RuRhAl2 (space group P4/mmm); DFT-r2SCAN; formation energy relative to the convex hull: 8 meV/atom; energy of cohesion: 5.72 eV/atom; electronic DOS g(EF): 0.29 per eV per atom; band value of the electronic specific heat coefficient: 2.76 mJ/(mol K²); density ρ: 8.12 g/cc
Mg3Ag3Al2 (space group Immm); DFT-r2SCAN; formation energy relative to the convex hull: 65 meV/atom; energy of cohesion: 2.72 eV/atom; electronic DOS g(EF): 0.27 per eV per atom; band value of the electronic specific heat coefficient: 5.20 mJ/(mol K²); density ρ: 5.28 g/cc
Mg3Ir2In2 (space group R-3m); DFT-r2SCAN; formation energy relative to the convex hull: 19 meV/atom; energy of cohesion: 3.83 eV/atom; electronic DOS g(EF): 0.42 per eV per atom; band value of the electronic specific heat coefficient: 6.86 mJ/(mol K²); density ρ: 8.71 g/cc; SOC-corrected formation energy: -0.359 eV/atom
Sr2NiNbO6 (space group I4/m); r2SCAN+U; formation energy relative to the convex hull: 8 meV/atom; electronic DOS g(EF): 0.09 per eV per atom; band value of the electronic specific heat coefficient: 2.2 mJ/(mol K²); density ρ: 5.82 g/cc
Ca2ScPt7As3 (space group I-4m2); DFT-r2SCAN; formation energy relative to the convex hull: 0.0 meV/atom; energy of cohesion: 5.36 eV/atom; electronic DOS g(EF): 0.30 per eV per atom; band value of the electronic specific heat coefficient: 9.1 mJ/(mol K²); density ρ: 11.99 g/cc; SOC-corrected formation energy: -0.970 eV/atom
La3RuSn (space group P-1); DFT-r2SCAN; formation energy relative to the convex hull: 56 meV/atom; energy of cohesion: 4.85 eV/atom; electronic DOS g(EF): 0.75 per eV per atom; band value of the electronic specific heat coefficient: 8.80 mJ/(mol K²); density ρ: 7.15 g/cc; SOC-corrected formation energy: -0.575 eV/atom
Ti8MnSn2 (space group Immm); DFT-r2SCAN; formation energy relative to the convex hull: 48 meV/atom; energy of cohesion: 4.52 eV/atom; electronic DOS g(EF): 0.59 per eV per atom; band value of the electronic specific heat coefficient: 15.4 mJ/(mol K²); density ρ: 5.84 g/cc; SOC-corrected formation energy: -0.224 eV/atom
Ca2CuZn (space group P4/mmm); DFT-r2SCAN; formation energy relative to the convex hull: 81 meV/atom; energy of cohesion: 2.48 eV/atom; electronic DOS g(EF): 0.74 per eV per atom; band value of the electronic specific heat coefficient: 7.00 mJ/(mol K²); density ρ: 3.74 g/cc
Sr6Au2NS (space group P2_1/c); r2SCAN+rVV10; formation energy relative to the convex hull: 95 meV/atom; energy of cohesion: 3.67 eV/atom; electronic DOS g(EF): 0.63 per eV per atom; band value of the electronic specific heat coefficient: 14.8 mJ/(mol K²); density ρ: 5.35 g/cc; SOC-corrected formation energy: -0.954 eV/atom
NiCoAs2S2 (space group P2_1); DFT-r2SCAN; formation energy relative to the convex hull: 14 meV/atom; energy of cohesion: 3.92 eV/atom; electronic DOS g(EF): 0.21 per eV per atom; band value of the electronic specific heat coefficient: 2.88 mJ/(mol K²); density ρ: 6.16 g/cc
Y5Co4Si10 (space group P4/mbm); DFT-r2SCAN; formation energy relative to the convex hull: 60 meV/atom; energy of cohesion: 5.21 eV/atom; electronic DOS g(EF): 0.43 per eV per atom; band value of the electronic specific heat coefficient: 19.2 mJ/(mol K²); density ρ: 5.13 g/cc
TiAsSe (space group Immm); DFT-r2SCAN; formation energy relative to the convex hull: 20 meV/atom; energy of cohesion: 4.34 eV/atom; electronic DOS g(EF): 0.16 per eV per atom; band value of the electronic specific heat coefficient: 1.11 mJ/(mol K²); density ρ: 6.19 g/cc
Sr2Pd4AgGe3 (space group P-4m2); DFT-r2SCAN; formation energy relative to the convex hull: 24 meV/atom; energy of cohesion: 4.09 eV/atom; electronic DOS g(EF): 0.45 per eV per atom; band value of the electronic specific heat coefficient: 10.6 mJ/(mol K²); density ρ: 7.64 g/cc
HoPdAs (space group Pnma); DFT-r2SCAN; formation energy relative to the convex hull: 0.0 meV/atom; electronic DOS g(EF): 0.014 per eV per atom; band value of the electronic specific heat coefficient: 0.09 mJ/(mol K²); density ρ: 10.15 g/cc
AgAuTa2S4 (space group P-3m1); DFT-r2SCAN; formation energy relative to the convex hull: 27 meV/atom; energy of cohesion: 5.15 eV/atom; electronic DOS g(EF): 0.12 per eV per atom; band value of the electronic specific heat coefficient: 2.16 mJ/(mol K²); density ρ: 8.81 g/cc; SOC-corrected formation energy: -0.889 eV/atom
Pd4Cu2Au3 (space group C2/m); DFT-r2SCAN; formation energy relative to the convex hull: 35 meV/atom; energy of cohesion: 3.92 eV/atom; electronic DOS g(EF): 0.40 per eV per atom; band value of the electronic specific heat coefficient: 8.46 mJ/(mol K²); density ρ: 14 g/cc; SOC-corrected formation energy: -0.098 eV/atom